Simulation summary

ZnZr2ScO (P4/mmm)
functional: r2SCAN meta-GGA
plasma frequency: 3.50 eV
rms Fermi velocity: 3.70 ×10⁵ m/s
resistivity times mean free path: 16.2 ×10⁻¹⁶ Ω m²
lowest plasma frequency: 3.25 eV
highest plasma frequency: 3.97 eV
resistivity times mean free path along best axis: 12.5 ×10⁻¹⁶ Ω m²

CaLiNaCl4 (Imma)
functional: r2SCAN+rVV10
electron mass (along b): 0.70 m_e
electron mass (along a): 1.6 m_e
electron mass (along c): 14 m_e